Calculated properties

| Formula | Space group | Case | Functional | Sommerfeld coefficient γ [mJ/(mol K²)] |
|---|---|---|---|---|
| Ni2Se | Cmcm | +1% uniaxial strain along [001] | PBEsol+DMFT | 12.837 |
| orthorhombic AgRuGa | No. 47 | - | PBEsol+DMFT | 4.656 |
| trigonal WTiCo8Al2 | No. 156 | - | PBEsol+DMFT | 72.78 |
| cubic Sr2TaNbO6 | No. 225 | - | PBEsol+DMFT | 8.12 |
| ZrTiNSe | R3m | on the lattice of ZrTiCSe | PBEsol+DMFT | 6.392 |
| cubic TaNi2Ga | No. 225 | - | PBEsol+DMFT | 5.392 |
| tetragonal TaCo4Al5 | No. 123 | - | PBEsol+DMFT | 12.17 |
| hexagonal Nb2AuC | No. 194 | - | PBEsol+DMFT | 5.200 |
| trigonal HfZrNbTe6 | No. 156 | (0001) biaxial strain, ε = -1.6% | PBEsol+DMFT | 12.483 |
| orthorhombic Nb2Pd | No. 69 | (100)-oriented surface, 3.6 Å thick layer | PBEsol+DMFT | 11.280 |
| hexagonal Y3NiZn2Al3 | No. 189 | uniaxially strained by -2% along [0001] | PBEsol+DMFT | 14.823 |
| cubic Pd7Cu | No. 225 | - | PBEsol+DMFT | 46.712 |
| rutile vanadium dioxide (VO2) | - | (110)-oriented surface, 6.4 Å thick layer | PBEsol+DMFT | 26.532 |
| Pt2Co5Cu | Cmmm | - | PBEsol+DMFT | 106.08 |
| cubic CuS (copper(II) sulfide) | No. 216 | - | PBEsol+DMFT | 3.870 |
| Rh3ReAs4 | Pm | - | PBEsol+DMFT | 9.696 |